DFT results

Task: estimate the r²SCAN+D4 result for Li2C3O6(OH)2 (C2/m).
Answer: total magnetic moment per formula unit 0.00 Bohr magnetons

Task: estimate the DFT-PBE result for Ta5Co4P4 (I4/m).
Answer: net moment 0.00 μB/formula unit

Task: estimate the PBE+U result for Ca3FeGaO6 (R-3c).
Answer: magnetic moment 0.00 μB per formula unit

Task: estimate the DFT-r2SCAN result for Mo2NiAl2B2 (Cmmm).
Answer: net moment per formula unit 0.00 μB